{"formula": "La12Ni6Ga", "sg": "Im-3", "xc": "PBEsol+DMFT at 600 K with a fixed double counting", "magnetic ions' share of the states at the poorer edge of the gap by DMFT, taken as 0 if there is no gap or a wide band sets it [%]": 0.00, "electronic heat capacity coefficient by DMFT [mJ/(mol K²)]": 61.0}
{"formula": "Cd3ZnSe4", "sg": "P-43m", "xc": "r2SCAN+rVV10", "volume at 300 K [Å³/atom]": 26.92, "density at 300 K [g/cm³]": 5.54, "static bulk modulus [GPa]": 57, "bulk modulus at 0 K [GPa]": 56, "bulk modulus at 300 K [GPa]": 56, "heat capacity at constant pressure at 300 K [J/(mol K)]": 192.0}
{"formula": "Ti4C2ON", "sg": "P2/m", "xc": "DFT-r2SCAN", "energy above hull [meV/atom]": 9, "cohesive energy [eV/atom]": 6.93, "states at Fermi level [per eV per atom]": 0.36, "unenhanced Sommerfeld coefficient [mJ/(mol K²)]": 6.80, "density [g/cm³]": 5.16}
{"formula": "YMg5Pd", "sg": "Cmcm", "xc": "DFT-r2SCAN", "energy above hull [meV/atom]": 0.0, "cohesive energy [eV/atom]": 2.71, "states at Fermi level [per eV per atom]": 0.38, "unenhanced Sommerfeld coefficient [mJ/(mol K²)]": 6.23, "density [g/cm³]": 3.41}
{"formula": "Cs2NaC6N9", "sg": "P63/m", "xc": "DFT-r2SCAN", "isochoric heat capacity (50 K) [J/(mol K)]": 121, "isochoric heat capacity (100 K) [J/(mol K)]": 194, "isochoric heat capacity (200 K) [J/(mol K)]": 263, "isochoric heat capacity (298 K) [J/(mol K)]": 302, "isochoric heat capacity (600 K) [J/(mol K)]": 367, "isochoric heat capacity (1000 K) [J/(mol K)]": 405}
{"formula": "Zr6CoSe2", "sg": "P-62m", "xc": "PBEsol+DMFT", "electronic heat capacity coefficient γ [mJ/(mol K²)]": 12.960}
{"formula": "Cs3Re3S4I4", "sg": "Fm-3m", "xc": "r2SCAN+rVV10", "vibrational entropy (50 K) [J/(mol K)]": 137, "vibrational entropy (100 K) [J/(mol K)]": 272, "vibrational entropy (200 K) [J/(mol K)]": 458, "vibrational entropy (298 K) [J/(mol K)]": 582, "vibrational entropy (600 K) [J/(mol K)]": 818, "vibrational entropy (1000 K) [J/(mol K)]": 994}
{"formula": "GeTa2O7", "sg": "Pnma", "xc": "PET-MAD, harmonic, on a structure that the potential relaxed and DFT didn't", "ratio of the lowest phonon gap's upper edge to its lower (1 if there is no gap) by a learned potential": 1.02, "zero-point energy by a learned potential [meV per atom]": 72.1, "vibrational entropy at 298 K by a learned potential [J/(mol K)]": 191}
{"formula": "ScHf2Fe9", "sg": "R-3m", "case": "+3% (0001) biaxial strain", "xc": "PBEsol+DMFT", "electronic heat capacity coefficient γ [mJ/(mol K²)]": 187.0}
{"formula": "La4As2SeS", "sg": "Imma", "xc": "r2SCAN+rVV10", "energy above hull [meV/atom]": 5, "cohesive energy [eV/atom]": 5.74, "states at Fermi level [per eV per atom]": 0.39, "unenhanced Sommerfeld coefficient [mJ/(mol K²)]": 7.44, "density [g/cm³]": 6.04}
{"formula": "MgNiIrZn", "sg": "F-43m", "xc": "DFT-r2SCAN", "energy above hull [meV/atom]": 82, "cohesive energy [eV/atom]": 3.99, "states at Fermi level [per eV per atom]": 0.38, "unenhanced Sommerfeld coefficient [mJ/(mol K²)]": 3.56, "density [g/cm³]": 10.61, "formation energy with spin-orbit coupling [eV/atom]": -0.233}
{"formula": "amorphous Ge22Sb22Te32Se24", "xc": "r2SCAN+rVV10", "remark": "a learned potential made the glass", "vibrational entropy at 300 K [k_B per atom]": 5.52, "zero-point energy [meV/atom]": 21.2}